## Cu2CdI4 [P-42m]
r²SCAN+rVV10 results
n(Cu 3d) per atom summed over filled states: 9.9
centre of gravity of the occupied Cu 3d states with respect to the top of the valence band: -1.26 eV
n(Cd 4d) per atom summed over filled states: 10
centre of gravity of the occupied Cd 4d states with respect to the top of the valence band: -8.99 eV
n(I 5p) per atom summed over filled states: 5.5
centre of gravity of the occupied I 5p states with respect to the top of the valence band: -3.16 eV

## monoclinic Ga3In4Sn2 [C2/c, monoclinic]
r2SCAN results
n(In 5s) per atom summed over filled states: 1.3
In 5s-band center vs. EF (occupied states): -4.73 eV
n(In 5p) per atom summed over filled states: 1.7
In 5p-band center vs. EF (occupied states): -3.65 eV
n(Ga 4s) per atom summed over filled states: 1.3
Ga 4s-band center vs. EF (occupied states): -5.52 eV

## triclinic C17H14N4OS [P-1, triclinic]
r²SCAN+rVV10 results
n(N 2p) per atom summed over filled states: 3.4
centre of gravity of the occupied N 2p states with respect to the top of the valence band: -4.37 eV
n(S 3p) per atom summed over filled states: 3.9
centre of gravity of the occupied S 3p states with respect to the top of the valence band: -3.03 eV

## tetragonal CuNi5Ti2 [I4/mmm, tetragonal]
r2SCAN results
n(Ti 3d) per atom summed over filled states: 2.9
Ti 3d-band center vs. EF (occupied states): -3.35 eV
n(Ni 3d) per atom summed over filled states: 8.8
Ni 3d-band center vs. EF (occupied states): -2.84 eV
n(Cu 3d) per atom summed over filled states: 9.7
Cu 3d-band center vs. EF (occupied states): -4.24 eV

## CaLaCo4B4 [P4/mmm]
r2SCAN results
n(B 2p) per atom summed over filled states: 2.6
B 2p-band center vs. EF (occupied states): -3.39 eV

## triclinic Cs2Fe2O9P2 [P-1, triclinic]
r²SCAN+U results
n(O 2p) per atom summed over filled states: 5.1
centre of gravity of the occupied O 2p states with respect to the top of the valence band: -2.58 eV

## VNi6Ge [P4/mmm]
r2SCAN results
n(V 3d) per atom summed over filled states: 3.9
V 3d-band center vs. EF (occupied states): -3.08 eV
n(Ni 3d) per atom summed over filled states: 8.9
Ni 3d-band center vs. EF (occupied states): -2.43 eV
n(Ge 4s) per atom summed over filled states: 1.5
Ge 4s-band center vs. EF (occupied states): -10.13 eV

## hexagonal Pt5Sr [P6/mmm, hexagonal]
r2SCAN results
n(Pt 5d) per atom summed over filled states: 9.0
Pt 5d-band center vs. EF (occupied states): -3.15 eV

## tetragonal As4GaSiZn2 [I-42m, tetragonal]
r2SCAN results
n(Zn 3d) per atom summed over filled states: 10
Zn 3d-band center vs. EF (occupied states): -6.84 eV
n(Ga 4s) per atom summed over filled states: 1.1
Ga 4s-band center vs. EF (occupied states): -7.05 eV
n(Ga 4p) per atom summed over filled states: 1.9
n(Si 3p) per atom summed over filled states: 2.4

## triclinic C12H18Cl2N2O2 [P-1, triclinic]
r²SCAN+rVV10 results
n(N 2p) per atom summed over filled states: 2.8
centre of gravity of the occupied N 2p states with respect to the top of the valence band: -6.12 eV
n(Cl 3p) per atom summed over filled states: 5.7
centre of gravity of the occupied Cl 3p states with respect to the top of the valence band: -0.44 eV

## orthorhombic AlCu6Ge [Pmm2, orthorhombic]
r2SCAN results
n(Ge 4p) per atom summed over filled states: 3.4
Ge 4p-band center vs. EF (occupied states): -4.39 eV

## orthorhombic NpO6PaRb [Imma, orthorhombic]
r2SCAN results
n(Rb 4p) per atom summed over filled states: 6.0
centre of gravity of the occupied Rb 4p states with respect to the top of the valence band: -10.21 eV
n(Pa 6d) per atom summed over filled states: 1.5
centre of gravity of the occupied Pa 6d states with respect to the top of the valence band: -3.36 eV
n(Pa 5f) per atom summed over filled states: 1.5
centre of gravity of the occupied Pa 5f states with respect to the top of the valence band: -2.10 eV